C13H9ClOS in #4; r2SCAN+rVV10; B/G ratio: 2.34; longitudinal elastic wave velocity (vl): 3.43 km/s; transverse speed of sound: 1.79 km/s; average sound velocity: 2.00 km/s; θD: 270 K; amorphous limit of the lattice thermal conductivity: 0.80 W m⁻¹ K⁻¹
PdCoO2(0001) grown on arsenic telluride (100); r2SCAN+rVV10 (remark: this method failed a lab check: work of separation); interfacial work of separation: 2.78 J/m2
AuLaSTe in #166; r2SCAN+rVV10; DOS at EF with SOC: 0.013 per eV per atom
BiTeZr3 in #11; r2SCAN+rVV10; single-crystal elastic constant C46: 2.2 GPa
calcium orthogermanate (010) grown on cubic zinc sulfide (110); r2SCAN+rVV10; interfacial work of separation: 1.13 J/m2; shortest distance across the interface: 1.96 Å; interface dipole potential step ΔV: -1.80 eV
SrEuCmNbO6 in #2; DFT (r2SCAN); atomisation energy per atom: 6.38 eV atom⁻¹; crystal density: 7.74 g/cm3; M_tot: 7 μB per formula unit
Ag3Sn(100) grown on zinc rhodium oxide (111); r2SCAN+rVV10; shortest distance across the interface: 2.11 Å; interface dipole potential step ΔV: 0.442 eV
MgVP2O7 in C2; r2SCAN+U; single-crystal elastic constant C44: 109 GPa; single-crystal elastic constant C55: 78.8 GPa; single-crystal elastic constant C66: 54.0 GPa; single-crystal elastic constant C15: -0.6 GPa; single-crystal elastic constant C25: 28.5 GPa; single-crystal elastic constant C35: 11.3 GPa
C5H8ClN5O6 in #2; r2SCAN+rVV10; average electron effective mass: 3.90 m0
SrPtO2 in Pmmm, (010) surface; DFT (r2SCAN); surface energy γ: 0.89 J/m2
Br8Cs3W in #36; r2SCAN+U+rVV10; net magnetic moment μ: 0.08 Bohr magnetons per atom
TlCuCoCl5 in P1; hybrid DFT (HSE06); calculated direct band gap: 1.97 eV; calculated band-gap energy (incl. SOC): 1.95 eV